Within r2SCAN, LaRh2Ga9 in P6/mmm, No. 191 is found to have an Im ε_inter at ħω = 3 eV of 17 and an Im ε_inter at ħω = 5 eV of 8.7.

Within r2SCAN, ZnPtF5 in C2/c, No. 15 is found to have a conduction-band effective mass of 0.92 m_0.

Within r2SCAN, HfZr2N in Cmc21, No. 36 is found to have a λep of 0.32, a percentage of the electron-phonon coupling constant λ from the three lowest branches of 17 %, a superconducting transition temperature of 0.00 K, an anisotropic superconducting transition temperature of 0.00 K, an electronic heat capacity coefficient renormalised by electron-phonon coupling of 7.3 mJ/(K² mol of formula units) and a spin-summed density of states at the Fermi energy of 0.59 per eV per atom.

Positive charge carriers (holes) in LiGeNbO5 in Pnma, No. 62 was studied in r2SCAN with spin–orbit coupling, where its thermopower at 300 K for a doping level of 1e+18 cm⁻³ equals 692 μV/K, its thermopower at 300 K for a doping level of 1e+19 cm⁻³ equals 494 μV/K, its thermopower at 300 K for a doping level of 1e+20 cm⁻³ equals 298 μV/K and its thermopower at 300 K for a doping level of 1e+21 cm⁻³ equals 120 μV/K.